r2SCAN predicts that Y5S7 (C2/m) has a cell volume V of 549.8 Å³ and a number of formula units Z of 2.
r2SCAN gives InAlO3 (P63/mmc) a cell volume V (Z = 2) of 108.7 Å³.
PBEsol gives LaCuO2 (Pmma) a cell volume V (Z = 2) of 125.7 Å³.
r2SCAN predicts that Hf4InAl (C2/m) has a cell volume V of 250.2 Å³ and a number of formula units Z of 2.
r2SCAN gives Mn5Se8 (F-43m) a cell volume V of 1162 Å³, a number of atoms in the cell of 52 and a volume per atom of 22.34 Å³.
rVV10 gives Bi2Te3-type indium(III) telluride a cell volume V (hexagonal axes, 15 atoms) of 482.8 Å³.
PBE gives hexagonal YH3O3 (P63/m) a cell volume V (14 atoms) of 123.8 Å³.
r2SCAN predicts that Ti6BeGa2 (P-62m) has a cell volume V (Z = 1) of 141.8 Å³.
SevenNet-0 (machine-learned potential) predicts that LuBiAl2O6 (P4/mmm) has a cell volume V of 103.9 Å³, a number of formula units Z of 1 and a volume per atom of 10.39 Å³.
optB86b-vdW gives Sc4P3Se (Pm-3m) a cell volume V (Z = 1) of 150.5 Å³.
PBEsol gives LaRuSi3 (I4mm) a cell volume V of 177.0 Å³ and a number of formula units Z of 2.
rev-vdW-DF2 predicts that Al2PCl (P3m1) has a cell volume V of 448.3 Å³ and a number of atoms in the cell of 16.